Simulation summary

Tl2BaSn2S4 [C2/m] / r2SCAN+rVV10 / m<sub>h</sub>* (24° from a*): 0.13 m_0 / hole effective mass along [010]: 0.26 m_0 / effective mass of holes at an angle of 21° to [10−1]: 0.75 m_0
SnTi<sub>2</sub>O<sub>6</sub> [P-42<sub>1</sub>m] / r2SCANh / ΔE<sub>f</sub>: -2.8 eV/atom
AlCoY [Pnma] / r2SCAN / stiffness coefficient c<sub>44</sub>: 73.8 GPa / stiffness coefficient c<sub>55</sub>: 43.9 GPa / stiffness coefficient c<sub>66</sub>: 44.9 GPa
LuMg(100)/CrN(100) interface / r2SCAN+rVV10 (remark: this method failed a lab check: work of separation) / interfacial work of separation: 2.75 J/m^2
LiNi(SO4)F [P-1] / r2SCAN+U / size of the S NMR quadrupolar coupling C<sub>Q</sub>: 1.63 MHz / highest zero-field quadrupole resonance frequency of the S nuclei: 0.837 MHz / EFG tensor eigenvalue V<sub>zz</sub> for F: 8.76 ×10²¹ V/m² / η<sub>Q</sub>(F): 0.80
amorphous (CaO)<sub>0.3</sub>(Al<sub>2</sub>O<sub>3</sub>)<sub>0.1</sub>(SiO<sub>2</sub>)<sub>0.6</sub> / r2SCAN+rVV10 (remark: a learned potential made the glass) / vibrational specific heat (harmonic, T = 500 K): 0.939 J/g·K / vibrational specific heat (harmonic, T = 600 K): 0.991 J/g·K
C12H8AgF3N2O4S [P-1] / r2SCAN+rVV10 shifted to the HSE06 gap / photon energy at which the direct absorption coefficient reaches 1 μm⁻¹: 3.28 eV / calculated energy difference ΔE (absorption onset minus band gap): 0.04 eV / photon energy at which the direct absorption coefficient reaches 10 μm⁻¹: 4.45 eV / linear absorption coefficient (direct transitions, 589 nm): 0.00 per μm / theoretical maximum power conversion efficiency of a 0.5 μm thick solar cell from direct absorption: 1.3 %
SnCuPdSc [F-43m] / r2SCAN / stiffness coefficient c<sub>11</sub>: 137 GPa / stiffness coefficient c<sub>12</sub>: 118 GPa / stiffness coefficient c<sub>44</sub>: 66.1 GPa
YAsO<sub>3</sub> [R-3] / r2SCAN+rVV10 / energy above hull (E<sub>hull</sub>): 156 meV per atom / atomisation energy per atom: 5.75 eV/atom / calculated density: 4.21 g cm⁻³
CsBrCl [I4/mmm] / r2SCAN+rVV10 / volume: 40 Å³/atom
Rb2CoMnSe4 [Fddd] / r2SCAN+rVV10 / spin polarization at E<sub>F</sub>: -100 %
ScSe [P6<sub>3</sub>/mmc] / r2SCAN / ΔE<sub>f</sub>: -1.8 eV/atom
Li<sub>2</sub>SO<sub>4</sub>·H<sub>2</sub>O [P2<sub>1</sub>], (10-1) slab / r2SCAN+rVV10 / γ<sub>surf</sub>: 0.4 J/m^2
Bi<sub>2</sub>Ba<sub>2</sub>O<sub>2</sub>Te<sub>3</sub> [C2/m] / MACE-MPA-0 (machine-learned potential) / shear modulus (VRH average): 17.83 GPa / E<sub>VRH</sub>: 44.15 GPa / Voigt-Reuss-Hill Poisson ratio ν<sub>VRH</sub>: 0.238 / v<sub>L</sub> (polycrystal): 2.827 km/s / shear sound speed (polycrystalline): 1.657 km/s / θ<sub>D</sub>^el: 173.2 K
ZnRh<sub>2</sub>Ti<sub>3</sub> [P4/mmm] / r2SCAN / optical reflectivity R at 450 nm: 41 % / optical reflectivity R at 550 nm: 45 % / optical reflectivity R at 633 nm: 55 % / optical reflectivity R at 650 nm: 56 %
MgCl<sub>2</sub>(0001)/CuCl(110) interface / r2SCAN+rVV10 / interfacial work of separation: 0.150 J/m^2 / shortest nearest-neighbor distance across the interface: 3.27 angstrom / interface dipole: 0.0673 eV
TiCrAgS<sub>4</sub> [Cm] / r2SCAN / largest magnetic moment from the spin density integrated over an atomic sphere: 2.69 Bohr magnetons
AgGeSbO<sub>5</sub> [C2/c], Si<sub>Sb</sub> / r2SCAN with HSE06 band edges (remark: further charges may be stable) / ZPL energy for electron capture by the 0 charge state: 0.90 eV / lattice reorganization energy λ (e⁻ capture, initial q = 0): 0.76 eV / mean phonon energy of the q → q − 1 electron-capture transition with q = 0: 56 meV / lower bound on the electron–phonon coupling strength (Huang–Rhys S) for electron capture at defect charge 0: 13.7 / classical nonradiative multiphonon (NMP) barrier for electron capture in charge state 0: 0.01 eV
ZrS(001)/tetragonal HfO<sub>2</sub>(001) interface / r2SCAN+rVV10 (remark: this method failed a lab check: work of separation) / interfacial work of separation: 1.84 J/m^2
Y2IrO6 [P21/c] / r2SCAN / stiffness coefficient c<sub>11</sub>: 148 GPa / stiffness coefficient c<sub>12</sub>: 86.4 GPa / stiffness coefficient c<sub>13</sub>: 22.4 GPa / stiffness coefficient c<sub>22</sub>: 203 GPa / stiffness coefficient c<sub>23</sub>: 81.2 GPa / stiffness coefficient c<sub>33</sub>: 74.5 GPa
AlIr<sub>3</sub>La<sub>2</sub> [R-3m] / r2SCAN / mean Bader atomic volume of lanthanum: 19.1 Å^3 / mean Bader atomic volume of iridium: 23.4 Å^3 / mean Bader atomic volume of aluminum: 6.8 Å^3
GdBe<sub>2</sub>B<sub>5</sub>O<sub>11</sub> [Pna2<sub>1</sub>] / r2SCAN / mean Bader charge on gadolinium atoms: 2.29 e / mean Bader charge on beryllium atoms: 1.76 e / mean Bader charge on boron atoms: 2.43 e / mean Bader charge on oxygen atoms: -1.63 e
ZrB<sub>12</sub>(111)/Nb<sub>2</sub>Se(100) interface / r2SCAN+rVV10 / shortest nearest-neighbor distance across the interface: 2.23 angstrom
Hf3ZrO8 [P1] / r2SCAN / temperature coefficient of the conduction band edge at 300 K (fixed lattice): -0.28 meV/K / fixed-lattice zero-point renormalisation of the conduction band edge: -253 meV / conduction band edge shift at 300 K (fixed lattice): -293 meV
monolayer WS2 on NiTe2 / r2SCAN+rVV10 / unrelaxed work of separation W<sub>sep</sub>: 0.299 J/m^2 / equilibrium interlayer distance d<sub>eq</sub>: 3.49 angstrom / WF of the contact: 4.66 eV / VL shift on addition of the two-dimensional layer: 0.0114 eV
Al<sub>6</sub>Pt<sub>2</sub>CoRu [P3m1] / HSE06 (remark: without LO-TO splitting) / highest Γ-point phonon frequency: 399 cm-1
Zr<sub>2</sub>HfS<sub>3</sub>Se<sub>3</sub> [Cm] / HLE16 (remark: doubtful) / electron effective mass m*: 0.79 m_0
In<sub>3</sub>Sc<sub>4</sub>N<sub>7</sub> [R3m] / BEEF-vdW / calculated energy gap: 0.9 eV
Cu<sub>3</sub>GdPb<sub>2</sub>Sr<sub>2</sub>O<sub>8</sub> [P4/mmm] / r2SCAN / in-plane (ab) electron effective mass: 0.69 m_0 / conduction-band effective mass along c: 2.8 m_0
scheelite-type WBaO<sub>4</sub> [I4<sub>1</sub>/a] / r2SCAN / basal-plane hole effective mass: 3.7 m_0 / hole effective mass along the c axis: 9.4 m_0
Sn<sub>2</sub>YIn [P4/mmm] / r2SCAN / calculated density: 7.190 g cm⁻³ / average distance from each atom to its closest neighbor: 3.294 angstrom / lattice parameter along the a axis: 4.695 angstrom / c lattice constant: 4.622 angstrom / mean bond length between the In site and its 12 nearest neighbours: 3.303 angstrom
La<sub>5</sub>Li<sub>5</sub>Si<sub>4</sub>N<sub>12</sub> [P-4b2], V<sub>Li</sub>, atomic position 8i: 0.12, 0.29, 0.14 / HSE06 (remark: further charges may be stable) / ε(0/-1) − E<sub>v</sub>: 0.44 eV / E<sub>c</sub> − ε(0/-1): 3.10 eV